First-principles data

## Ir5RhSi4 (space group C2/m)
r²SCAN results
unit cell volume (20 atoms): 280.9 Å³
volume per atom: 14.05 Å³

## InNZn2 (space group P1)
r²SCAN results
unit cell volume: 1214 Å³
number of formula units Z: 20

## Cs3TeO3F3 (space group R3)
r²SCAN results
unit cell volume (hexagonal axes): 648.8 Å³
number of atoms in the cell: 30
volume per atom: 21.63 Å³

## AgAuCd2 (space group Fm-3m)
GGA-PBE results
unit cell volume (Z = 4): 311.0 Å³

## Ag4Ge2La3Sn2 (space group C2/m)
MACE-MPA-0 (machine-learned potential) results
unit cell volume (22 atoms): 528.8 Å³

## NbPt (space group Amm2)
r²SCAN results
unit cell volume (12 atoms): 199.1 Å³

## C2SiZr (space group R3m)
PET-OMAD-S+D3(BJ) (machine-learned potential) results
unit cell volume (hexagonal axes): 155.3 Å³
number of formula units Z: 3

## Pb2LaNbO6 (space group Fm-3m)
MACE-MPA-0 (machine-learned potential) results
unit cell volume (Z = 4): 652.5 Å³

## Pt3Zn2 (space group P4/mmm)
MACE-MPA-0 (machine-learned potential) results
unit cell volume (Z = 2): 147.5 Å³

## CsCl-type RuSi (space group Pm-3m)
r²SCAN results
unit cell volume (2 atoms): 24.80 Å³

## MoGeSi (space group Fdd2)
HSE results
unit cell volume (24 atoms): 337.5 Å³

## TaVCu6Zn4 (space group I4/mmm)
SG4 results
unit cell volume: 305.5 Å³
number of formula units Z: 2